Calculated properties

Q: What does HSE give for the (2-1-13) face of rhombohedral Li$_8$PtO$_6$ (R-3) (Li-terminated, with Li, Li and O beneath, from the bulk band edges)?
A: The E$_{vac}$ − E$_{VBM}$ is 4.88 eV.

Task: estimate the TASK result for the (100) face of tetragonal Cs$_2$MgSnTe$_4$ (I-42m) (4.5 Å thin film).
Answer: E$_{vac}$ − E$_{VBM}$ 5.38 eV

Task: estimate the GGA-PBEsol result for the (100) face of tetragonal Ca$_4$PbTe$_5$ (I4/mmm) (9.0 Å thin film).
Answer: E$_{vac}$ − E$_{VBM}$ 4.55 eV

Q: What does GGA-PBEsol give for the (001) face of scheelite-type lutetium phosphate (8.2 Å thin film)?
A: The E$_{vac}$ − E$_{VBM}$ is 7.30 eV.

Task: estimate the r2SCAN+U result for the (021) face of orthorhombic Sr$_4$Fe$_4$O$_{11}$ (Cmmm) (O-terminated, with Fe$_4$O$_5$ beneath, from the bulk band edges).
Answer: E$_{vac}$ − E$_{VBM}$ 6.20 eV

Q: What does HSE give for the (010) face of orthorhombic ordered ZnTe$_{0.8}$S$_{0.2}$ (Imm2) (Te-terminated, with Zn and ZnS beneath, from the bulk band edges)?
A: The E$_{vac}$ − E$_{VBM}$ is 5.57 eV.

Task: estimate the HSE result for the (001) face of monoclinic rubidium copper trichloride (RbCuCl$_3$) (C2/c) (Cl-terminated, with Cu beneath, from the bulk band edges).
Answer: E$_{vac}$ − E$_{VBM}$ 8.38 eV

Q: What does GGA-PBEsol give for a (110) slab of Tl$_5$BiTe$_4$ (roughly 9 angstroms thick, using the ordered phase's crystallographic axes, outermost thallium atoms replaced by rubidium)?
A: The E$_{vac}$ − E$_{VBM}$ is 3.79 eV.

Task: estimate the r²SCAN result for the (110) face of monoclinic Ga$_2$Si$_2$O$_7$ (C2/m).
Answer: E$_{vac}$ − E$_{VBM}$ 8.25 eV

Q: What does r²SCAN give for the (010) face of monoclinic SnSiO$_3$ (P2/c) (terminated by Sn$_2$O$_2$ (out of Sn$_2$O$_6$), with 4 O (out of Sn$_2$O$_6$) and 2 Si beneath, from the bulk band edges)?
A: The E$_{vac}$ − E$_{VBM}$ is 5.90 eV.

Q: What does r²SCAN give for a sheet of HfS2Cl2?
A: The E$_{vac}$ − E$_{VBM}$ is 6.37 eV.

Q: What does r²SCAN give for the (101) face of orthorhombic barium zirconate (BaZrO$_3$) (Imma) (ZrO$_2$-terminated, with BaO beneath, from the bulk band edges)?
A: The E$_{vac}$ − E$_{VBM}$ is 5.69 eV.

Q: What does N12-SX give for the (11-20) face of trigonal KScSe$_2$ (P-3m1) (13.7 Å thin film)?
A: The E$_{vac}$ − E$_{VBM}$ is 4.76 eV.

Task: estimate the HSE result for the (010) face of monoclinic ordered ZnTe$_{0.5}$S$_{0.5}$ (Cm) (Zn$_2$TeS-terminated, with Zn$_2$TeS beneath, from the bulk band edges).
Answer: E$_{vac}$ − E$_{VBM}$ 5.69 eV

Q: What does HSE give for the (101) face of tetragonal LiGdCl$_4$ (I4$_1$/a) (Cl-terminated, with Li beneath, from the bulk band edges)?
A: The E$_{vac}$ − E$_{VBM}$ is 8.76 eV.

Task: estimate the HSE result for the (11-20) face of hexagonal ordered BaZnSi$_{0.5}$Sn$_{0.5}$ (P-6m2) (9.0 Å thin film).
Answer: E$_{vac}$ − E$_{VBM}$ 3.34 eV